Q: What does r²SCAN give for Fe4Co5Ge3 [Imm2]?
A: The total magnetic moment per formula unit is 17.01 Bohr magnetons.

Task: estimate the DFT-LDA result for orthorhombic MnCoGe.
Answer: total magnetic moment per formula unit 3.81 Bohr magnetons

Task: estimate the r²SCAN result for KLi2Cu3As2 [R-3m].
Answer: total magnetic moment per formula unit 0.00 Bohr magnetons

Q: What does r²SCAN give for Ti2NbSi2 [P4/mbm]?
A: The total magnetic moment per formula unit is 0.00 Bohr magnetons.

Q: What does r²SCAN give for LiF (lithium fluoride) [P6_3/mmc]?
A: The total magnetic moment per formula unit is 0.00 Bohr magnetons.

Q: What does r²SCAN give for inverse spinel magnesium orthostannate [Imma]?
A: The total magnetic moment per formula unit is 0.00 Bohr magnetons.

Q: What does r2SCAN+rVV10 give for WReSe4 [P-6m2] (remark: another spin order may be lower)?
A: The total magnetic moment per formula unit is 0.97 Bohr magnetons.

Q: What does PBE+U give for YCoNb2O8 [P2/c]?
A: The total magnetic moment per formula unit is 0.00 Bohr magnetons.

Task: estimate the PBE+U result for Na3BiMn2O6 [Fddd].
Answer: total magnetic moment per formula unit 0.00 Bohr magnetons

Task: estimate the r²SCAN result for double perovskite LiSr2OsO6 (remark: the magnetic order is undecided).
Answer: total magnetic moment per formula unit 1.0 Bohr magnetons

Q: What does r²SCAN give for YPa2C3 [I4/mmm]?
A: The total magnetic moment per formula unit is 0.00 Bohr magnetons.

Q: What does r2SCAN+rVV10 give for ZrSn2Se6 [C2/m]?
A: The total magnetic moment per formula unit is 0.00 Bohr magnetons.

Q: What does r²SCAN give for BaMg2F6 [Pnma]?
A: The total magnetic moment per formula unit is 0.00 Bohr magnetons.

Task: estimate the r2SCAN+D4 result for TeSe2 [P-3m1].
Answer: total magnetic moment per formula unit 0.00 Bohr magnetons

Task: estimate the GGA-PBE result for RbGd2SbS2 [P6_3/mmc].
Answer: total magnetic moment per formula unit 0.00 Bohr magnetons

Q: What does r²SCAN give for CsCrSnBi2 [Pm]?
A: The total magnetic moment per formula unit is 0.00 Bohr magnetons.

Task: estimate the r²SCAN result for MgNi6Ga [P4/mmm].
Answer: total magnetic moment per formula unit 2.30 Bohr magnetons

Task: estimate the r²SCAN result for CoRh3 [Pm-3m].
Answer: total magnetic moment per formula unit 3.8 Bohr magnetons

Q: What does r²SCAN give for V2CS [R-3m]?
A: The total magnetic moment per formula unit is 0.00 Bohr magnetons.

Task: estimate the r2SCAN+rVV10 result for Li3BF2 [P-6m2].
Answer: total magnetic moment per formula unit 0.00 Bohr magnetons

Q: What does r²SCAN give for Nb2MoAl [P4_2/mmc]?
A: The total magnetic moment per formula unit is 0.00 Bohr magnetons.

Task: estimate the r²SCAN result for SrCaLaCu2ZnSi3 [Ama2].
Answer: total magnetic moment per formula unit 0.00 Bohr magnetons

Task: estimate the r²SCAN result for W2Ru7Co [P3m1] (remark: another spin order may be lower).
Answer: total magnetic moment per formula unit 1.14 Bohr magnetons

Q: What does GGA-PBE give for CsRbAu2 [I-42d]?
A: The total magnetic moment per formula unit is 0.00 Bohr magnetons.

Task: estimate the r²SCAN result for Ge3N4 (germanium nitride) [Pmn2_1].
Answer: total magnetic moment per formula unit 0.00 Bohr magnetons

Task: estimate the vdW-DF-cx result for Tl3(OH)2Cl [Cm].
Answer: total magnetic moment per formula unit 0.00 Bohr magnetons

Task: estimate the HSE result for LuOF [Pca21].
Answer: total magnetic moment per formula unit 0.00 Bohr magnetons

Q: What does r²SCAN give for Y3CoRu2 [P4/mmm]?
A: The total magnetic moment per formula unit is 0.00 Bohr magnetons.

Q: What does r²SCAN give for Zr2SiO6 [C2]?
A: The total magnetic moment per formula unit is 0.00 Bohr magnetons.

Q: What does GGA-PBE give for InAsNi2O6 [R3]?
A: The total magnetic moment per formula unit is 0.06 Bohr magnetons.

Q: What does r²SCAN give for CsHg2F6 [Fm-3m]?
A: The total magnetic moment per formula unit is 0.00 Bohr magnetons.

Task: estimate the r2SCAN+rVV10 result for TiO(OH)2 (metatitanic acid) [Imm2].
Answer: total magnetic moment per formula unit 0.00 Bohr magnetons